With r²SCAN+rVV10, we obtain for MoO3(100) on top of CaSe(100) a work of separation of 0.478 J/m², a shortest distance across of 2.42 Å and an interface dipole of 2.14 eV. With r²SCAN+rVV10, we obtain for CsLaCdS3 (Cmcm) a hole mass (along a) of 1.8 m_e, a hole mass (along b) of 3.0 m_e and a hole mass (along c) of 8.4 m_e. With r²SCAN+rVV10, we obtain for NbI5 (P-1) an energy above hull of 0.0 meV/atom, a cohesive energy of 2.87 eV/atom, a density of 5.23 g/cm³ and a formation energy with spin-orbit coupling of -0.518 eV/atom. In experiments on NbI5 (monoclinic, P21/c), the density is 5.32 g/cm³ (298 K). In experiments on NbI5 (phase not stated), the formation enthalpy is -270.7 kJ/mol (298 K). Calculations on V on Hf's site in KHfS2F (P21/m) with r²SCAN with HSE06 band edges yield a zero phonon line (hole capture at charge -1) of 1.45 eV, a relaxation energy (hole capture at charge -1) of 0.64 eV, a mean phonon energy (hole capture at charge -1) of 37 meV, a lower bound on the Huang Rhys factor (hole capture at charge -1) of 17.1, a classical barrier to nonradiative capture (hole capture at charge -1) of 0.26 eV and an emission peak if radiative (hole capture at charge -1) of 0.81 eV. Calculations on Nb2Ir3Ru3 (P-3m1) with r2SCAN yield a volume of 14.7 Å³/atom. With r²SCAN+rVV10, we obtain for Ba3Ge2P4 (C2/c) a formation energy of -0.85 eV/atom. With r2SCAN, we obtain for the Mössbauer hyperfine parameters of 119Sn in La2Ir4SnAs3 (P-4m2) an isomer shift against CaSnO3 or SnO2 (Sn) of 1.70 mm/s, a quadrupole splitting (Sn) of 1.27 mm/s, a field gradient Vzz (Sn) of -15.4 ×10²¹ V/m² and a field gradient's asymmetry (Sn) of 0.00. With HSE06, we obtain for PdIn (Pm-3m) (+1.5% biaxial strain in the (111) plane) (remark: doubtful) an energy relative to the unstrained cell of 3.383 meV/atom. Calculations on K4ThO4 (010) (C2/m) (3.7 Å thick film) with HSE06 yield a surface ionization energy of 3.22 eV. With r2SCAN, we obtain for Sc4NbCo5 (P4/mmm) a volume of 15.4 Å³/atom. Calculations on Mg3VCl8 (R-3m) with r²SCAN+U+rVV10 yield a quadrupole coupling size (V) of 0.234 MHz and a highest NQR line (V) of 0.050 MHz. Calculations on MnFe3B3 (Pnma) with r2SCAN yield a largest atomic moment of 2.56 μB, a magnetisation of 1.64 T, a size of the spin polarisation at Fermi level of 36 % and a lead of parallel spins over the best other order of 45 meV per magnetic atom. With r2SCAN, we obtain for La6RhIr3 (P2_1/m) a resistivity times mean free path along worst axis of 49.2 ×10⁻¹⁶ Ω m². Calculations on Ti3O5F (P-1) with r²SCAN+U yield an energy above hull of 20 meV/atom and a density of 4.12 g/cm³. With r2SCAN, we obtain for ZnAlSn (P4/nmm) a resistivity times mean free path along worst axis of 7.86 ×10⁻¹⁶ Ω m². With PBEsol, we obtain for a nanosheet of Bi2SSeI2 (remark: doubtful) an ionization energy of 6.04 eV. Calculations on Ti3Nb2Ga2 (R-3m) with r2SCAN yield a states at the Fermi level of 1.05 per eV per atom. With HSE06, we obtain for Mg3Sn(CO3)4 (R32) an electronic permittivity of 3.00, a refractive index of 1.73, a birefringence of 0.197, a reflectance below the gap of 0.072 and an electronic polarisability of 20.0 Å³ per formula unit. With LDA, we obtain for a zirconium atom occupying a plutonium lattice site (ZrPu) in PuIr2 (Fd-3m) (site fraction 1/8) a density of states within about 0.4 eV of the Fermi level of 2.034 states/eV per atom, a spin polarisation near the Fermi level of 65.78 %, a net spin moment of the cell of 33.52 μB and a largest spin moment on one atom of 4.691 μB. With r2SCAN, we obtain for MgHf5 (P-62m) (remark: metallic, and in good metals electrons carry most of the heat) a bulk over shear modulus of 1.66, a longitudinal sound speed of 3.93 km/s, a transverse sound speed of 2.27 km/s, a mean sound speed of 2.52 km/s, a Debye temperature of 268 K and a minimum lattice thermal conductivity of 0.60 W/(m K). With r²SCAN+rVV10, we obtain for F-43m InSb(110) on Cmce P(010) a work of separation of 0.27 J/m², a shortest distance across of 3.41 Å and an interface dipole of -0.23 eV. Calculations on FeSeO4 (Cmcm) with r²SCAN+U and HSE06 yield an electronic permittivity of 3.27, an ionic permittivity of 4.22, a refractive index of 1.81, a birefringence of 0.046, a reflectance below the gap of 0.083 and an electronic polarisability of 7.78 Å³ per formula unit. Calculations on electrons in Ba2NdNbO6 (Fm-3m) with HSE06 yield a Seebeck coefficient at 300 K (doping 1e+18 per cm³) of -663 μV/K, a Seebeck coefficient at 300 K (doping 1e+19 per cm³) of -465 μV/K, a Seebeck coefficient at 300 K (doping 1e+20 per cm³) of -267 μV/K and a Seebeck coefficient at 300 K (doping 1e+21 per cm³) of -82 μV/K. Calculations on Ba2Sc2O5 (Pbam) (at T = 600 K) with r2SCAN yield a frequency below which heat is carried (50%) of 60 cm-1 and a frequency below which heat is carried (90%) of 343 cm-1.